r2SCAN predicts that CaCoSb₂ (P4/nmm, tetragonal) has a unit cell volume (8 atoms) of 187.7 Å³ and a volume per atom of 23.46 Å³.
PET-OMat-S (machine-learned potential) predicts that BaHg₂SnSe₄ (I222, orthorhombic) has a unit cell volume (Z = 2) of 494.0 Å³ and a volume per atom of 30.88 Å³.
r2SCAN gives LaScIr₂Al (I4̄m2, tetragonal) a unit cell volume of 203.2 Å³, a number of atoms in the cell of 10 and a volume per atom of 20.32 Å³.
LDA gives Mg₃Zn₂O₅ (R3̄m, rhombohedral) a unit cell volume (hexagonal axes) of 280.1 Å³ and a number of atoms in the cell of 30.
r2SCAN predicts that Na22Ge8Se7 (P-3) has a unit cell volume (37 atoms) of 969.8 Å³ and a volume per atom of 26.21 Å³.
r2SCAN+rVV10 predicts that Cs₂PdCl₆ (Fm3̄m, cubic) has a unit cell volume (Z = 4) of 1036 Å³.
r2SCAN gives VFe₂Pd₉ (P4/mmm, tetragonal) a unit cell volume (Z = 1) of 173.2 Å³.
PBE predicts that beta′-ZnCu has a unit cell volume of 26.11 Å³, a number of formula units Z of 1 and a volume per atom of 13.05 Å³.
r2SCAN+rVV10 predicts that Rb₂BeGeBr₆ (R3, rhombohedral) has a unit cell volume (hexagonal axes, 30 atoms) of 1004 Å³ and a volume per atom of 33.45 Å³.
r2SCAN+D3(BJ) predicts that FeB-type ZrGe has a unit cell volume of 148.1 Å³, a number of atoms in the cell of 8 and a volume per atom of 18.51 Å³.
r2SCAN+SOC predicts that Cu₂Al₂Se₃S (C2, monoclinic) has a unit cell volume (16 atoms) of 331.9 Å³ and a volume per atom of 20.74 Å³.
r2SCAN predicts that Mg₄Pd₃Cu (R3̄m, rhombohedral) has a unit cell volume (hexagonal axes, 24 atoms) of 375.1 Å³ and a volume per atom of 15.63 Å³.